(Gd0.875Bi0.125)2Sn2O7 in Fd-3m, No. 227, configurationally random alloy by r2SCAN → average Gd–O bond length 2.47 Å, average Bi–O bond length 2.52 Å
Co0.733Rh0.267Al in Pm-3m, No. 221, configurationally random alloy by r2SCAN → average Co–Al bond length 2.48 Å, average Rh–Al bond length 2.53 Å
In0.104Ga0.896Se in P63/mmc, random alloy by r²SCAN+rVV10 → average In–Ga bond length 2.59 Å, average In–Se bond length 2.63 Å, average NN distance d(Ga–Ga) 2.44 Å, average Ga–Se bond length 2.46 Å
LuNi0.25Cr0.75O3 in Pnma, No. 62, configurationally random alloy by r²SCAN+U → average Ni–O bond length 2.02 Å, average Cr–O bond length 1.97 Å